Calculated properties

## crystalline W3Ag/amorphous ZrO2 stack, interfacial oxygen 4.5 nm⁻²
r2SCAN with HSE06 band edges results
remark: a learned potential made the glass; doubtful
hole injection barrier: 3.422 eV

## amorphous Y0.7Al0.3O1.5 on GaN
r2SCAN with hybrid band edges results
remark: a learned potential made the glass
ΔE_v (GaN relative to Y0.7Al0.3O1.5): 1.152 eV